crystal & symmetry & case & functional & remark & result & experiment \\
\hline
Ga2 Se1 Te2 & Cc, no. 9 & - & r²SCAN+rVV10 & - & band centre from the valence band top (filled shells, Te 5p) -2.59 eV; electrons per atom (filled shells, Se 4p) 4.5; band centre from the valence band top (filled shells, Se 4p) -2.18 eV & - \\
Ag1 Ba1 Ga1 Zn2 & Imm2, no. 44 & pressurized to 2 GPa & r2SCAN & without LO-TO splitting & highest zone-center phonon frequency 182 cm-1 & - \\
Sc6PtSb2 & P-62m & - & r2SCAN & - & shear modulus 44.3 GPa; Young's modulus 113 GPa; Poisson ratio 0.27; density 5.79 g/cm³; hydrostatic bulk modulus 82.0 GPa; universal anisotropy index 0.25 & - \\
Ta5RhIr4 & P4/mmm & - & r2SCAN & - & interband ε2 (3 eV) 26; interband ε2 (5 eV) 14 & - \\
GdFeO3 & Pnma & - & r²SCAN+U and HSE06 & - & static dielectric constant 25.6 & - \\
As1 Ge2 Te3 & Immm, no. 71 & - & r²SCAN+rVV10 & - & electrons per atom (filled shells, Ge 4s) 1.8; band centre from the Fermi level (filled shells, Ge 4s) -7.93 eV; electrons per atom (filled shells, Ge 4p) 2.3; band centre from the Fermi level (filled shells, Ge 4p) -4.26 eV; electrons per atom (filled shells, As 4s) 1.9; band centre from the Fermi level (filled shells, As 4s) -10.97 eV & - \\
Hf4Nb2Al3C3 & C2/c & Zn substituting for Al (site 2 of 2), 1 in 6 & PBEsol & - & density of states within about 0.4 eV of the Fermi level 0.373 states/eV per atom & - \\
ordered In0.5Ga0.5Te & R3m, no. 160 & temperature: 600, bands: hse06, carriers: electrons, doping: 19 & AMSET without the carriers' screening of phonons (r²SCAN's bands fitted to HSE06's, with spin-orbit coupling) & - & Seebeck coefficient with 10¹⁹ electrons per cm³ at 600 K by AMSET -321 μV/K; peak power factor with electrons at 600 K by AMSET 25.4 μW/(cm K²); peak power factor with electrons at 600 K by AMSET along the best axis 26.0 μW/(cm K²); ratio of the best axis's peak power factor with electrons at 600 K by AMSET to the worst axis's at that doping 1.1; peak figure of merit with electrons at 600 K for an assumed lattice 0.92 & - \\
Na1 S2 Yb1 & R-3m, no. 166 & - & PBE0 & - & formation energy -1.86 eV/atom & - \\
In3 Pt2 Sc2 Ti1 & Amm2, no. 38 & - & r2SCAN & - & elastic constant (C44) 50.6 GPa; elastic constant (C55) 60.6 GPa; elastic constant (C66) 62.7 GPa & - \\
Pb2 S1 Se1 Sn2 Te2 & R3m, no. 160 & superlattice with 2/2 periodicity & r2SCAN & - & mean electron effective mass 0.17 m_e & - \\
Ag2 Cd3 P10 & R3m, no. 160 & vacancy on the phosphorus sublattice (V_P), 9b position, fractional coordinates 0.18, 0.82, 0.24 & r²SCAN with HSE06 band edges & - & unpaired electrons (charge +1) 0.00; unpaired electrons (charge 0) 1; unpaired electrons (charge -1) 0.00 & - \\
YCu2ScTe4 & P2/m & holes & r²SCAN+SOC & The undoped crystal's own electrons and holes change the coefficient by 10 μV/K or more up to 10¹⁸ per cm³ at 300 K, up to 10¹⁹ at 600 K and up to 10²⁰ at 900 K, and the second set's often at heavier doping and lower temperature too. Those values hang on the gap, and on giving electrons and holes the same relaxation time. r2SCAN usually makes a gap too narrow. HSE06 gives these bands a gap of 0.49 eV & Seebeck coefficient at 300 K (doping 1e+18 per cm³) 262 μV/K; Seebeck coefficient at 300 K (doping 1e+19 per cm³) 184 μV/K; Seebeck coefficient at 300 K (doping 1e+20 per cm³) 76 μV/K & - \\
pavonite (AgBi3S5) & - & (010) surface plane, top layer AgBi3S5, then AgBi3S5 & r2SCAN & - & surface energy 0.40 J/m2 & - \\
Ni5Ag3In4 & P3m1 & - & MACE-MPA-0 (machine-learned potential) & without LO-TO splitting & highest zone-center phonon frequency 187 cm-1 & - \\
Sc4HfZr3 & Pmn21 & - & r2SCAN & - & field gradient Vzz (Hf) 8.21 ×10²¹ V/m²; field gradient's asymmetry (Hf) 0.80; quadrupole coupling size (Hf) 669 MHz; highest NQR line (Hf) 134 MHz & - \\
Sc5PTe4 & Immm & - & PBEsol & - & formation energy -1.26 eV/atom & - \\
Au1 In3 Pd12 & P4/mmm, no. 123 & lead substitutional on indium (Pb_In) (site 2 of 2), 1 out of 6 & optB88-vdW & doubtful: it includes the strain energy of another functional's geometry & substitution energy 1.17 eV & - \\
SrMgV(PO4)2 & P-1 & - & r²SCAN+U & - & rms displacement at 298 K (Sr, a) 0.101 Å; rms displacement at 298 K (Sr, b) 0.091 Å; rms displacement at 298 K (Sr, c) 0.083 Å; rms displacement at 298 K (Mg, a) 0.077 Å; rms displacement at 298 K (Mg, b) 0.106 Å; rms displacement at 298 K (Mg, c) 0.103 Å & - \\
Ca1 H2 & P4_2/mnm, no. 136 & ISPIN = 1 & r2SCAN & - & density 1.49 g/cm³; cohesive energy 2.80 eV/atom & Ca1 H2 (Pnma): cohesive energy 2.75 eV per atom; Ca1 H2 (orthorhombic, Pnma): density 1.9 g/cm³ (calculated from unit cell) \\
Cr3 Cu1 O8 & C2/m, no. 12 & - & r²SCAN+U & - & volume 11.7 Å³/atom & - \\
Gd6 O12 Os1 & R-3, no. 148 & - & r2SCAN & - & electron density of states mass 5.8 m_e; effective density of conduction states at 300 K 3.5e+20 per cm³; distance to the next conduction band of its spin 3.43 eV; distance to the conduction bottom of the other spin 0.59 eV; hole mass 4.6 m_e; hole density of states mass 3.8 m_e & - \\
Ba6 Bi1 I3 Te2 & C2/m, no. 12 & - & r²SCAN+rVV10 & - & elastic constant (C44) 24.5 GPa; elastic constant (C55) 24.3 GPa; elastic constant (C66) 16.8 GPa; elastic constant (C15) -11.8 GPa; elastic constant (C25) 11.9 GPa; elastic constant (C35) 0.2 GPa & - \\
Cs1 Pd2 Rb3 Te4 & C2, no. 5 & - & PBEsol & - & hole mass (harmonic mean over directions) 0.516 m_e; shear modulus (Hill average) 7.07 GPa; Young's modulus (Hill average) 19.26 GPa; highest zone-centre vibration of the computed cell 201.4 cm⁻¹; energy of mixing from Cs2PdTe2 and Rb2PdTe2 in the Immm structure 2.390 meV/atom; Poisson's ratio (Hill average) 0.361 & - \\